Within r2SCAN and r2SCAN+rVV10, SrYCuTe2Se (Cmcm, orthorhombic) is found to have an optical dielectric constant of 8.06, an ε_ion of 7.14, an optical refractive index of 2.84, a double refraction of 0.112, an electronic zero-frequency reflectivity R(0) of 0.229 and a high-frequency polarizability α∞ of 27.3 Å³ per formula unit. An Ag-on-Ca antisite (AgCa) in CaAgSbTe3 (P21/m, monoclinic) was studied in r2SCAN+rVV10 with HSE06 band edges, where its (0/-1) acceptor level above the valence band equals 0.00 eV and its (0/-1) acceptor level below the conduction band equals 1.21 eV.